* Cu2BeSnS4 [I-42m]: r²SCAN elastic shear modulus 37 GPa, E 97 GPa
* Li₄Lu₂O₅ [Cmmm]: r²SCAN elastic shear modulus 77 GPa, E 190 GPa
* CsRbTeF6 [P3]: r²SCAN elastic shear modulus 9.9 GPa, E 26.3 GPa, Poisson's ratio 0.33, mass per unit volume 4.52 g/cc, bulk modulus (K) 25.4 GPa, universal anisotropy index A^U 0.54
* MgGaN [P4/nmm]: r²SCAN elastic shear modulus 77.6 GPa, E 190 GPa, Poisson's ratio 0.23, mass per unit volume 4.78 g/cc, bulk modulus (K) 113 GPa, universal anisotropy index A^U 0.83
* Pb₂O₃ [R3̄]: r²SCAN elastic shear modulus 19.4 GPa, E 49.1 GPa, Poisson's ratio 0.26, mass per unit volume 8.61 g/cc, bulk modulus (K) 16.1 GPa, universal anisotropy index A^U 5.7; vs experimental value: Pb2O3 (P21/c): density 10.05 g/cm³ (298 K)
* Ni3(AsO4)2 [R-3m]: r2SCAN+U elastic shear modulus 76 GPa, E 198 GPa
* C₁₄H₁₄MnN₁₀ [P1̄]: r2SCAN+rVV10 elastic shear modulus 5.0 GPa, E 13.6 GPa, Poisson's ratio 0.37, mass per unit volume 1.65 g/cc, bulk modulus (K) 15.9 GPa, universal anisotropy index A^U 2.3
* Lu₃Fe₆Ge₂SiC₃ [Cmcm]: r²SCAN elastic shear modulus 80 GPa, E 202 GPa
* FePt₆Cu [Fm3̄m]: r²SCAN elastic shear modulus 84.9 GPa, E 228 GPa, Poisson's ratio 0.35, mass per unit volume 18.4 g/cc, bulk modulus (K) 246 GPa, universal anisotropy index A^U 0.39
* MgZrN₂ [R3̄m]: r²SCAN elastic shear modulus 134 GPa, E 325 GPa
* Sc8CN3S4 [R-3m]: r²SCAN elastic shear modulus 104 GPa, E 251 GPa, Poisson's ratio 0.21, mass per unit volume 3.87 g/cc, bulk modulus (K) 143 GPa, universal anisotropy index A^U 0.06
* orthorhombic PrCrO₃: r2SCAN+U elastic shear modulus 98.9 GPa, E 253 GPa, Poisson's ratio 0.28, mass per unit volume 6.85 g/cc, bulk modulus (K) 187 GPa, universal anisotropy index A^U 0.21; vs experimental value: density 6.949 g/cm³ (perovskite, from unit-cell volume)
* IrAuSn₂ [P3̄m1]: r²SCAN elastic shear modulus 40.5 GPa, E 110 GPa, Poisson's ratio 0.35, mass per unit volume 12.4 g/cc, bulk modulus (K) 122 GPa, universal anisotropy index A^U 1.3
* Sc₅Ge₂Bi₂ [Cmce]: r²SCAN elastic shear modulus 44 GPa, E 110 GPa
* C₅H₁₁N₂O₅P [P1̄]: r2SCAN+rVV10 elastic shear modulus 7.1 GPa, E 19.1 GPa, Poisson's ratio 0.35, mass per unit volume 1.63 g/cc, bulk modulus (K) 18.7 GPa, universal anisotropy index A^U 2.9
* Sc₃Zn₃Al [Imm2]: r²SCAN elastic shear modulus 54.5 GPa, E 134 GPa, Poisson's ratio 0.23, mass per unit volume 4.58 g/cc, bulk modulus (K) 79.5 GPa, universal anisotropy index A^U 0.47
* Ba2WO2N2 [P21/c]: r²SCAN elastic shear modulus 31 GPa, E 81 GPa
* Pr7Ni3 [P63mc]: r²SCAN elastic shear modulus 10.5 GPa, E 29.2 GPa, Poisson's ratio 0.40, mass per unit volume 6.96 g/cc, bulk modulus (K) 46.7 GPa, universal anisotropy index A^U 0.55
* CaNb2O4 [Cmm2]: r²SCAN elastic shear modulus 88 GPa, E 224 GPa
* La₃Ta₂O₂N₅ [I4/mmm]: r²SCAN elastic shear modulus 99.7 GPa, E 257 GPa, Poisson's ratio 0.29, mass per unit volume 8.55 g/cc, bulk modulus (K) 203 GPa, universal anisotropy index A^U 0.03
* A-type Tm₂SiO₅: r²SCAN elastic shear modulus 51.5 GPa, E 135 GPa, Poisson's ratio 0.31, mass per unit volume 7.68 g/cc, bulk modulus (K) 87.4 GPa, universal anisotropy index A^U 4.8
* Ba₂ZnSbTe₅ [Cmc2₁]: r2SCAN+rVV10 elastic shear modulus 14.0 GPa, E 36.7 GPa, Poisson's ratio 0.31, mass per unit volume 5.79 g/cc, bulk modulus (K) 30.2 GPa, universal anisotropy index A^U 0.55
* ReIr [Pmma]: r²SCAN elastic shear modulus 247 GPa, E 616 GPa
* Y₂ScN₃ [P3̄m1]: r²SCAN elastic shear modulus 134 GPa, E 322 GPa